First-principles data

crystal & space group & functional & result \\
\hline
Ta$_{5}$NbSb$_{2}$ & P-4m2 & DFT (PBE) & unit cell volume 148.7 Å³; number of formula units Z 1 \\
Fe2CoPd3Ni2 & Amm2 & DFT (PBEsol) & unit cell volume 197.8 Å³; number of formula units Z 2 \\
Li$_{2}$VO$_{3}$ & Cc & PET-OMat-S (machine-learned potential) & unit cell volume (24 atoms) 211.4 Å³; volume per atom 8.808 Å³ \\
WNi$_{3}$Ru & Cm & PET-OMat-S (machine-learned potential) & unit cell volume (Z = 2) 124.2 Å³; volume per atom 12.42 Å³ \\
ScGaSeS$_{2}$ & P-3m1 & r²SCAN+rVV10 & conventional cell volume (Z = 2) 229.8 Å³ \\
Au$_{5}$Al & P-62m & EAM (force field) & cell volume (6 atoms) 102.4 Å³ \\
ScSbTi$_{4}$O$_{11}$ & Cm & SevenNet-0+D3(BJ) (machine-learned potential) & unit cell volume 406.8 Å³; number of atoms in the cell 34 \\
W$_{3}$FeLiCl$_{12}$ & #149 & r²SCAN+U+rVV10 & unit cell volume (Z = 1) 383.4 Å³ \\
HfNi4P2 & P42/mnm & PET-OMat-S (machine-learned potential) & cell volume 169.8 Å³; number of formula units Z 2 \\
inverse perovskite Ba$_{3}$GeO & Pnma & r²SCAN+rVV10 & unit cell volume 610.4 Å³; number of formula units Z 4 \\
Bi$_{4}$SeS$_{2}$ & R-3m & DFT-LDA & conventional cell volume (hexagonal axes) 573.1 Å³; number of atoms in the cell 21 \\
Au$_{6}$Bi$_{3}$Te$_{2}$Se & Cm & DFT (PBEsol) & conventional cell volume (Z = 2) 569.6 Å³ \\
BaSrTiS$_{4}$ & P2$_{1}$/m & MACE-MPA-0 (machine-learned potential) & conventional cell volume 395.1 Å³; number of atoms in the cell 14 \\
Fr$_{2}$Li$_{3}$I$_{5}$ & C2/m & DFT (PBEsol) & cell volume 766.9 Å³; number of formula units Z 2 \\
NbCo & Pnma & PET-OMat-S (machine-learned potential) & unit-cell volume (Z = 8) 228.6 Å³ \\
NaAlSe2 & C2 & DFT (PBEsol) & cell volume (16 atoms) 587.0 Å³ \\
AlMoC$_{2}$ & P-6m2 & DFT (PBEsol) & volume of the unit cell (4 atoms) 45.49 Å³ \\
Mg$_{3}$Sc$_{3}$Au$_{2}$ & P-62m & MS-PBEl & unit-cell volume 174.3 Å³; number of atoms in the cell 8 \\
CuMn$_{2}$Y & #160 & MACE-MPA-0 (machine-learned potential) & unit cell volume (hexagonal axes) 212.4 Å³; number of atoms in the cell 12 \\
YFeSi & P4/nmm & r2SCAN meta-GGA & conventional cell volume 110.3 Å³; number of atoms in the cell 6; volume per atom 18.39 Å³ \\
Sc$_{3}$InAlN$_{5}$ & R3m & DFT (PBEsol) & cell volume (hexagonal axes, 30 atoms) 327.1 Å³ \\
In$_{3}$GaScAlP$_{6}$ & C2 & PET-OMAD-S (machine-learned potential) & unit cell volume (24 atoms) 566.9 Å³ \\
K$_{7}$As$_{3}$ & Amm2 & HSE06 hybrid DFT & unit cell volume (20 atoms) 725.4 Å³ \\
NbW2B6 & R-3m & r2SCAN meta-GGA & unit cell volume (hexagonal axes, 27 atoms) 241.5 Å³ \\
WMo$_{2}$Se$_{6}$ & P-6m2 & rev-vdW-DF2 & volume of the unit cell 190.6 Å³; number of formula units Z 1; volume per atom 21.18 Å³ \\
LaAg$_{3}$Sb$_{2}$ & P-3m1 & r2SCAN meta-GGA & volume of the conventional unit cell (6 atoms) 143.3 Å³; volume per atom 23.88 Å³ \\
Au$_{2}$AgCuIn$_{2}$ & C2 & r2SCAN meta-GGA & conventional cell volume (12 atoms) 221.3 Å³ \\
SrYGa & P4/nmm & AM05 & unit cell volume (6 atoms) 187.5 Å³ \\
MoSeTe & P-6m2 & DFT-LDA & unit cell volume (6 atoms) 129.8 Å³; volume per atom 21.63 Å³ \\
Y$_{4}$PdAg$_{2}$Ga & R-3m & r2SCAN meta-GGA & conventional cell volume (hexagonal axes) 550.6 Å³; number of atoms in the cell 24 \\
HfSi4C5 & P3m1 & DFT (PBEsol) & unit cell volume 113.5 Å³; number of atoms in the cell 10; volume per atom 11.35 Å³ \\
tetragonal UFe2GeSi & I4mm & r2SCAN meta-GGA & conventional cell volume 162.8 Å³; number of atoms in the cell 10 \\